Calculated properties

Task: estimate the r2SCAN+rVV10 with HSE06 band edges result for the cubic Cs2GeF6(111)/palmierite-type Ba3P2O8(0001) interface.
Answer: valence band discontinuity ΔEv (positive if higher in Cs2GeF6) -4.31 eV and conduction band discontinuity ΔEc (positive if higher in Cs2GeF6) -2.58 eV